When IrGa [Pnma] is calculated with GGA-PBEsol, the cell volume V (Z = 4) is 116.9 Å³ and the volume per atom is 14.62 Å³. We ran LDA on Zn3CS [Pmmm] and found that its volume of the unit cell (5 atoms) is 71.76 Å³. When Ca4VBi5O13 [Pm] is calculated with PBE+U, the cell volume (23 atoms) is 368.5 Å³ and the volume per atom is 16.02 Å³. When wurtzite HgTe [P63mc] is calculated with PET-OMat-S+D3(BJ) (machine-learned potential), the conventional cell volume is 140.7 Å³, the number of atoms in the cell is 4 and the volume per atom is 35.18 Å³. When MoCr5AlGa [Pmm2] is calculated with GGA-PBEsol, the volume of the conventional unit cell (8 atoms) is 98.23 Å³. We ran EAM (force field) on Co3Pd5Ni2 [P3m1] and found that its volume of the unit cell is 131.7 Å³, its number of atoms in the cell is 10 and its volume per atom is 13.17 Å³. We ran r²SCAN+rVV10 on Rh7Ga [Fm-3m] and found that its cell volume (32 atoms) is 434.6 Å³. We ran SevenNet-l3i5 (machine-learned potential) on MnCoPd3Fe3 [Pmm2] and found that its volume of the unit cell is 108.3 Å³, its number of atoms in the cell is 8 and its volume per atom is 13.53 Å³. When MgSc2Al [Fm-3m] is calculated with HSE, the unit-cell volume is 331.6 Å³ and the number of atoms in the cell is 16. We ran GGA-PBEsol on AgP2 [P21/c] and found that its unit cell volume is 219.2 Å³, its number of atoms in the cell is 12 and its volume per atom is 18.26 Å³. We ran r²SCAN+SOC on Sc2SnSeS3 [Cm] and found that its unit-cell volume is 345.1 Å³, its number of formula units Z is 2 and its volume per atom is 24.65 Å³. When La2PbI2 [R-3m] is calculated with r²SCAN+rVV10+SOC, the conventional cell volume (hexagonal axes) is 604.7 Å³, the number of atoms in the cell is 15 and the volume per atom is 40.31 Å³. When ordered Cs0.5Li0.5F [I4/mcm] is calculated with r²SCAN, the unit cell volume is 313.0 Å³ and the number of atoms in the cell is 16. We ran GGA-PBEsol on Pb3ZnS4 [R-3m] and found that its unit-cell volume (hexagonal axes, Z = 3) is 551.3 Å³ and its volume per atom is 22.97 Å³. We ran r²SCAN+rVV10 on C8H12Cd2O11 [P-1] and found that its cell volume V (66 atoms) is 593.3 Å³ and its volume per atom is 8.990 Å³. When BaNiO3 [Pnma] is calculated with r²SCAN+U, the cell volume is 265.0 Å³, the number of atoms in the cell is 20 and the volume per atom is 13.25 Å³. When Ti6Ta3Sn4C6 [R-3m] is calculated with r²SCAN, the unit cell volume (hexagonal axes, Z = 3) is 803.7 Å³ and the volume per atom is 14.10 Å³. When ZrNbO4 [P-4m2] is calculated with optB88-vdW (remark: doubtful: the cell isn't fully relaxed), the volume of the unit cell is 66.33 Å³, the number of atoms in the cell is 6 and the volume per atom is 11.06 Å³. We ran MACE-MPA-0 (machine-learned potential) on LuNbO2 [R-3m] and found that its cell volume (hexagonal axes, 12 atoms) is 147.1 Å³. When ordered K0.5Na0.5AuSe [P21/m] is calculated with r²SCAN+rVV10, the unit cell volume (12 atoms) is 314.2 Å³ and the volume per atom is 26.18 Å³. When NdAu2Si2 [I4/mmm] is calculated with MACE-MPA-0 (machine-learned potential) (remark: not the ground state), the volume of the unit cell (Z = 2) is 194.5 Å³. We ran r²SCAN-L on Hf3Zn2In [P4/mmm] and found that its conventional cell volume is 114.1 Å³ and its number of formula units Z is 1. We ran r²SCAN+rVV10 on AgCdGaTe3 [Cm] and found that its unit cell volume (Z = 2) is 380.9 Å³. We ran GGA-PBEsol on Sr2ScNbO6 [I4/m] and found that its cell volume V is 257.9 Å³ and its number of formula units Z is 2. We ran LDA on CsKH2I4 [I422] and found that its unit cell volume is 549.6 Å³ and its number of formula units Z is 2. When Co4Al3Ni3 [P3m1] is calculated with PET-OMat-S (machine-learned potential), the unit cell volume is 118.7 Å³ and the number of formula units Z is 1. We ran GGA-PBEsol on Sr3PtAl3Sn2 [P-62m] and found that its volume of the conventional unit cell (9 atoms) is 219.9 Å³. When FeO [P21/c] is calculated with r²SCAN+U, the unit-cell volume is 82.48 Å³, the number of formula units Z is 4 and the volume per atom is 10.31 Å³. We ran r²SCAN on BaSiH2 [Pnma] and found that its volume of the conventional unit cell (Z = 4) is 292.6 Å³. We ran r²SCAN on LiBa3RhO6 [C2/c] and found that its volume of the unit cell (44 atoms) is 678.0 Å³. When BaCa5HfO8 [Immm] is calculated with HSE, the conventional cell volume is 466.4 Å³, the number of formula units Z is 2 and the volume per atom is 15.55 Å³. We ran SevenNet-0 (machine-learned potential) on Au2ScBO4 [I-4] and found that its unit cell volume is 204.2 Å³ and its number of atoms in the cell is 16.